First-principles data

formula, space group, functional, cell volume [Å³], number of atoms in the cell
Tl3SbS4, I-43m, r2SCANh, 470.2, 16